First-principles data

Q: What does r2SCAN give for cubic ordered Ga0.875Al0.125As [F-43m, no. 216] (remark: signs depend on the cell's orientation)?
A: The piezoelectric strain coefficient (d14) is 3.7 pC/N.

Q: What does r2SCAN+rVV10 give for monoclinic Li3FrTe2 [C2/m, no. 12]?
A: The energy above hull is 18 meV/atom, the density is 4.54 g/cm³ and the formation energy with spin-orbit coupling is -1.178 eV/atom.

Task: estimate the HSE06 result for AlP(110) [F-43m] covered by ZnSe(110) [F-43m].
Answer: valence offset (film less substrate) -0.04 eV

Q: What does r2SCAN+rVV10 with HSE06 band edges give for GaS(0001) [P63/mmc] covered by SrCaSn(100) [Pnma]?
A: The valence offset (film less substrate) is 1.98 eV and the conduction offset (film less substrate) is 0.32 eV.

Task: estimate the PBEsol result for D019 Co3W [P63/mmc, no. 194] (under biaxial strain of +2.4% in the (0001) plane, other dimensions fixed).
Answer: mean distance to the nearest neighbour 2.501 Å, shortest distance from Co to its first shell of neighbours 2.489 Å and longest distance from Co to its first shell of neighbours 2.655 Å

Task: estimate the r2SCAN result for hexagonal AlSc2B6 [P6/mmm, no. 191].
Answer: permittivity at 633 nm (ε1) 2.7 and permittivity at 633 nm (ε2) 6.5

Task: estimate the r2SCAN result for tetragonal CdY2Ge2 [P4/mbm, no. 127].
Answer: permittivity at 633 nm (ε1) 13 and permittivity at 633 nm (ε2) 19

Q: What does PBEsol give for VCuTe2 [P21/m] (spins up-up-down-down)?
A: The mean distance to the nearest neighbour is 2.592 Å.

Q: What does HSE06+SOC give for electrons in BaMo4O8(PO4)2 [I-42m] (remark: The electrons are so heavy that they may hop rather than move in bands, which the calculation assumes)?
A: The Seebeck coefficient at 300 K (doping 1e+18 per cm³) is -799 μV/K, the Seebeck coefficient at 300 K (doping 1e+19 per cm³) is -601 μV/K, the Seebeck coefficient at 300 K (doping 1e+20 per cm³) is -402 μV/K and the Seebeck coefficient at 300 K (doping 1e+21 per cm³) is -199 μV/K.

Q: What does r2SCAN give for tetragonal Ru4TaTi5 [P4/mmm, no. 123]?
A: The elastic constant (C11) is 408 GPa, the elastic constant (C12) is 113 GPa, the elastic constant (C13) is 126 GPa, the elastic constant (C33) is 340 GPa, the elastic constant (C44) is 93.4 GPa and the elastic constant (C66) is 81.0 GPa.

Task: estimate the r2SCAN+rVV10 result for NaHgUBr6 [P-31c].
Answer: energy above hull 115 meV/atom, cohesive energy 3.15 eV/atom, density 4.90 g/cm³ and formation energy with spin-orbit coupling -1.291 eV/atom

Q: What does r2SCAN give for orthorhombic SnGa3Mg3 [Cmmm, no. 65]?
A: The colour CIELAB (L*) is 90, the colour CIELAB (a*) is 1, the colour CIELAB (b*) is 9 and the colour CIELAB (C*) is 9.